{"compound": "Sc2Co", "space_group": "I4/mcm, tetragonal", "method": "r2SCAN", "volume scaling exponent of the magnetic moment": 5.23, "B [GPa]": 74.9}
{"compound": "Fe2Pd", "space_group": "Fd-3m, cubic", "method": "r2SCAN", "volume scaling exponent of the magnetic moment": 0.43, "B [GPa]": 173}
{"compound": "SnIrO4", "space_group": "Cmmm, orthorhombic", "method": "r2SCAN", "volume scaling exponent of the magnetic moment": 0.45, "B [GPa]": 230}
{"compound": "V3CrMn", "space_group": "Cmcm", "method": "r2SCAN", "volume scaling exponent of the magnetic moment": 5.86}
{"compound": "EuRuB4", "space_group": "Pbam, orthorhombic", "method": "r2SCAN", "volume scaling exponent of the magnetic moment": 0.11, "B [GPa]": 205}
{"compound": "La7Y5", "space_group": "C2/m, monoclinic", "method": "r2SCAN", "volume scaling exponent of the magnetic moment": 2.00, "B [GPa]": 29.4}
{"compound": "Fe2Pt3Cu", "space_group": "P4/mmm, tetragonal", "method": "r2SCAN", "volume scaling exponent of the magnetic moment": 0.41, "B [GPa]": 214}
{"compound": "Ti3VGa2", "space_group": "Cmmm, orthorhombic", "method": "r2SCAN", "volume scaling exponent of the magnetic moment": 4.10, "B [GPa]": 117}
{"compound": "CrAu3", "space_group": "Pm-3m, cubic", "method": "r2SCAN", "volume scaling exponent of the magnetic moment": 0.05, "B [GPa]": 138}
{"compound": "inverse spinel nickel cobaltite", "space_group": "Imma, orthorhombic", "method": "r2SCAN+U", "volume scaling exponent of the magnetic moment": 0.85, "B [GPa]": 205}
{"compound": "FeCo3", "space_group": "P-1, triclinic", "method": "r2SCAN", "volume scaling exponent of the magnetic moment": 0.38, "B [GPa]": 204}
{"compound": "EuCo2Al9", "space_group": "P6/mmm, hexagonal", "method": "r2SCAN", "volume scaling exponent of the magnetic moment": 0.00, "B [GPa]": 92.4}